First-principles data

formula & symmetry & case & theory & remark & result \\
\hline
zincblende GaBi & - & - & HSE06 & - & average DOS within approximately ±0.4 eV of the Fermi level 0.053 states/eV per atom \\
Rb$_{2}$NpI$_{2}$Br$_{4}$ & No. 12 & - & HSE06 & - & computed VBM–CBM gap 2.77 eV \\
LaRhGa$_{11}$ & No. 12 & - & r2SCAN & - & interband ε$_{2}$ at 3 eV 18; interband ε$_{2}$ at 5 eV 6.4 \\
Rb2Y2NpO6 & C2/m & - & r2SCAN+U & - & volume 19.0 Å3/atom \\
LaYTe$_{2}$ & No. 166 & - & r2SCAN+rVV10 & - & N(E$_{F}$) 0.60 per eV per atom \\
Cu$_{2}$HgSiSe$_{2}$S$_{2}$ & No. 5 & - & r2SCAN & - & specific isochoric heat capacity c$_{v}$ at T = 298 K 0.316 J/(g K) \\
2H-CuScO2 & P63/mmc & Cu vacancy, in the growth that favours it most & r2SCAN with HSE06 band edges & further charges may be stable & E$_{f}$(q = -1, E$_{F}$ = E$_{VBM}$) 2.02 eV \\
CaPtBi & No. 216 & - & r2SCAN+rVV10 & - & CIELAB lightness 61; CIELAB red-green coordinate a* 2; CIELAB b* (+ yellow, − blue) -15; chroma (C*$_{ab}$) 15 \\
CsBr$_{3}$ & No. 62 & holes & HSE06 + spin-orbit coupling & - & Seebeck coefficient S at T = 600 K and doping concentration 1e+18 cm⁻³ 750 μV K⁻¹; Seebeck coefficient S at T = 600 K and doping concentration 1e+19 cm⁻³ 551 μV K⁻¹; Seebeck coefficient S at T = 600 K and doping concentration 1e+20 cm⁻³ 352 μV K⁻¹; Seebeck coefficient S at T = 600 K and doping concentration 1e+21 cm⁻³ 150 μV K⁻¹ \\
2H-NbSe2 & P63/mmc & - & r2SCAN+rVV10 & - & average Bader volume per Nb atom 13.9 Å³; average Bader volume per Se atom 26.6 Å³ \\
Mg$_{4}$PdZn$_{2}$ & - & (0001) thin film, approximately 7 Å thick, indexed in the ordered unit cell, with Cd on the outermost Mg sites & HSE06 & - & computed VBM–CBM gap 0.00 eV \\
NiIrCu$_{6}$ & No. 123 & - & SOGGA & - & volume 11.5 Å3/atom \\
TiTa2C2 & Immm & - & PBEsol & - & lowest ω$_{opt}$(Γ) (< 0 if imaginary) 163.0 cm⁻¹ \\
Mg$_{30}$CoFeO$_{32}$ & No. 123 & - & r2SCAN+U & - & separation of the two highest valence bands in the VBM spin channel 1.20 eV; energy offset to the valence-band maximum of the other spin channel 0.99 eV \\
YPdAl$_{5}$ & No. 123 & +0.5% axial strain in the [100] direction & v2-sregTM & - & average DOS within approximately ±0.2 eV of the Fermi level 0.311 states/eV per atom \\
amorphous Al43Si21Hf18Ta18 oxide & - & - & r2SCAN+rVV10 & a learned potential made the glass & harmonic specific heat at 100 K 0.157 J/(g K); harmonic specific heat at 150 K 0.246 J/(g K); harmonic specific heat at 200 K 0.321 J/(g K); harmonic specific heat at 250 K 0.381 J/(g K); harmonic specific heat at 300 K 0.428 J/(g K); harmonic specific heat at 400 K 0.495 J/(g K) \\
CsHS$_{2}$O$_{7}$ & No. 2 & - & r2SCAN & - & energy above the convex hull 0.0 meV atom⁻¹; cohesive energy (E$_{coh}$) 4.14 eV/atom; theoretical density 2.91 g/cm^3 \\
Sn$_{2}$GeAs$_{4}$ & No. 148 & - & r2SCAN+rVV10 & - & theoretical density 5.99 g/cm^3; energy above the convex hull of competing phases 86 meV atom⁻¹; cohesive energy (E$_{coh}$) 3.31 eV/atom; total DOS at the Fermi energy 0.10 per eV per atom \\
Y$_{2}$Mo$_{3}$O$_{12}$ & No. 113 & H at an interstitial site (H$_{\mathrm{i}}$) & r2SCAN with HSE06 band edges & further charges may be stable & unpaired electron count at charge +1 0.00; unpaired electron count at charge 0 1 \\
BiCuW$_{2}$O$_{8}$ & No. 2 & substitutional Sn impurity at the Bi site (SnBi), at the allowed chemical potentials that minimize its formation energy & r2SCAN with HSE06 band edges & - & E$_{f}$(q = -1, E$_{F}$ = E$_{VBM}$) 2.32 eV \\
ordered W$_{0.25}$Mo$_{0.75}$Te$_{0.5}$SeS$_{0.5}$ & No. 156 & - & r2SCAN+rVV10 & - & total DOS at the Fermi energy calculated with SOC 0.08 per eV per atom \\
TiMo$_{2}$Ir & No. 216 & - & MS1 & - & formation energy from the elements -0.34 eV/atom \\
trigonal discandium carbide (01-11) deposited on monoclinic strontium metasilicate (10-1) & - & - & r2SCAN+rVV10 & this method failed a lab check: work of separation & work of separation per unit area 0.997 J m-2 \\
BaMnFeF$_{7}$ & No. 15 & - & HSE06 & - & maximum absolute site-projected moment within Mn spheres 4.26 μ_B; maximum absolute site-projected moment within Fe spheres 4.09 μ_B; maximum absolute site-projected moment within F spheres 0.10 μ_B \\
Si$_{0.89}$Al$_{0.11}$O$_{0.669}$N$_{0.851}$ glass & - & - & r2SCAN+rVV10 & a learned potential made the glass & average Al Born effective charge Z* 2.77 e; average N Born effective charge Z* -2.26 e; average O Born effective charge Z* -1.91 e; average Si Born effective charge Z* 3.25 e \\
WPd2Pt3 & P2/m & - & r2SCAN & - & principal EFG component V$_{zz}$ at the W site 14.3 ×10²¹ V/m²; EFG asymmetry parameter η at the W site 0.63; principal EFG component V$_{zz}$ at the Pd site 5.14 ×10²¹ V/m²; EFG asymmetry parameter η at the Pd site 0.42; absolute value of eQV_zz/h at the palladium nucleus 82.0 MHz; max. NQR freq. (Pd) 23.8 MHz \\
Pnma MoO3(100) on Pm-3m LaAlO3(110) & - & - & r2SCAN+rVV10 & - & work of separation per unit area 0.405 J m-2; minimum distance across the interface d$_{min}$ 2.68 Å; potential step due to the interface dipole 0.403 eV \\
Cr$_{3}$AlB$_{4}$ & No. 47 & - & r2SCAN & - & compressive thermal stress along a per unit temperature rise in a fixed cell at 300 K 3.8 MPa/K; b-axis thermal pressure coefficient at 300 K 4.2 MPa/K; thermal pressure coefficient along the c axis at 300 K 4.2 MPa/K \\
K$_{2}$PdICl$_{3}$ & No. 38 & - & r2SCAN+rVV10 & - & absolute value of eQV_zz/h at the iodine nucleus 1103 MHz; max. NQR freq. (I) 331 MHz \\
BiRh$_{2}$Te$_{2}$ & No. 194 & - & r2SCAN+rVV10 & - & occupation n_5s per Te atom 1.8; normalized first moment of the occupied Te 5s projected density of states about E$_{F}$ -11.68 eV; occupation n_5p per Te atom 4.0; normalized first moment of the occupied Te 5p projected density of states about E$_{F}$ -3.47 eV \\
bcc sodium(110) deposited on hexagonal tungsten disulfide (0001) & - & - & r2SCAN+rVV10 & this method failed a lab check: work of separation & work of separation per unit area 0.592 J m-2 \\
BaRh$_{2}$Sn & No. 166 & +1.5% [0001] uniaxial strain, lateral dimensions fixed & HSE06 & - & lowest ω$_{opt}$(Γ) (< 0 if imaginary) 55.25 cm⁻¹ \\